Simulation summary

orthorhombic SrSc4InON2 (Cmcm) by r²SCAN -> unit cell volume 622.1 Å³, number of atoms in the cell 36
tetragonal CaMn2Pt2 intermetallic (I4/mmm) by r²SCAN -> unit cell volume (10 atoms) 194.0 Å³
cubic LiF (lithium fluoride) (Fm-3m) by PBE -> unit cell volume 66.89 Å³, number of formula units Z 4, volume per atom 8.361 Å³
rhombohedral LaLuCO (R3m) by SevenNet-0 (machine-learned potential) -> unit cell volume (hexagonal axes, 12 atoms) 198.9 Å³